Calculated properties

AlBiS₃ in P2₁/c, T/K = 300 / r2SCAN+rVV10 / median mean free path Λ of thermal energy carriers 37 nm / κ-weighted median phonon speed 1.9 km/s / median heat-carrier lifetime 20 ps
stibivanite (VSb2O5) in C2/c, at 600 K / r2SCAN+U / median mean free path Λ of thermal energy carriers 4.8 nm / κ-weighted median phonon speed 2.1 km/s / median heat-carrier lifetime 2.6 ps
BaCa₂Se₃ in P3̄m1, T/K = 600 / r2SCAN+rVV10 / median mean free path Λ of thermal energy carriers 11 nm / κ-weighted median phonon speed 2.0 km/s / median heat-carrier lifetime 5.3 ps
CdZnTeSe in R3m, at 300 K / r2SCAN+rVV10 / median mean free path Λ of thermal energy carriers 100 nm / κ-weighted median phonon speed 1.9 km/s / median heat-carrier lifetime 53 ps
kesterite-type Cu₂Se₄SiZn, T/K = 600 / r²SCAN / median mean free path Λ of thermal energy carriers 61 nm / κ-weighted median phonon speed 2.4 km/s / median heat-carrier lifetime 20 ps
Sr3Al2WO9 in P-3m1, at 600 K / r²SCAN / median mean free path Λ of thermal energy carriers 8.4 nm / κ-weighted median phonon speed 3.6 km/s / median heat-carrier lifetime 2.8 ps
double perovskite Ca₂InO₆Sb, T/K = 300 / r²SCAN / median mean free path Λ of thermal energy carriers 36 nm / κ-weighted median phonon speed 3.5 km/s / median heat-carrier lifetime 8.8 ps
normal spinel Mg₂O₄Ti in Fd3̄m, T/K = 300 / r²SCAN / median mean free path Λ of thermal energy carriers 68 nm / κ-weighted median phonon speed 4.9 km/s / median heat-carrier lifetime 14 ps
AlBiO₆Ru in P4₂nm, T/K = 300 / r²SCAN / median mean free path Λ of thermal energy carriers 81 nm / κ-weighted median phonon speed 3.3 km/s / median heat-carrier lifetime 21 ps
GaS₂ in P1̄, T/K = 600 / r2SCAN+rVV10 / median mean free path Λ of thermal energy carriers 13 nm / κ-weighted median phonon speed 2.5 km/s / median heat-carrier lifetime 5.1 ps
PtGeSe4 in C2/m, at 300 K / r2SCAN+rVV10 / median mean free path Λ of thermal energy carriers 65 nm / κ-weighted median phonon speed 2.3 km/s / median heat-carrier lifetime 23 ps
Mg₂O₈Rh₃ in C2/m, T/K = 600 / r²SCAN / median mean free path Λ of thermal energy carriers 13 nm / κ-weighted median phonon speed 3.1 km/s / median heat-carrier lifetime 4.0 ps